Formula  Symmetry  Theory  Electron effective mass m* [m₀]
BaCaCuF7  P21/c  r2SCAN  32.00